Compound, Symmetry, Theory, Remark, Result, observed
Nb2AsP, P-6m2, r²SCAN, doubtful, 300 K lattice-scattering resistivity in the basal plane 41.74 μΩ·cm; phonon-limited resistivity along the c axis at 300 K 15.70 μΩ·cm; electron-phonon coupling constant λ 0.090; electron mean free path λ (300 K) 18.67 nm, -
tetragonal FeNaO2, I-42d, r2SCAN+U+rVV10, -, crystal density 3.47 g/cm3, FeNaO2 (phase not stated): density 4.05 g/cm³
Zr in Al at 520 °C and +1 GPa, -, PBEsol barriers and modes in the five-frequency model, positive pressure is hydrostatic tension, base-10 logarithm of the solute diffusivity D in cm²/s -13.33, -
orthorhombic MnNaTe2, I2_12_12_1, r²SCAN, -, largest atomic magnetic moment 4.03 μB; magnetization 0.00 T; E(lowest non-FM order) − E(FM) -2 meV per magnetic atom, -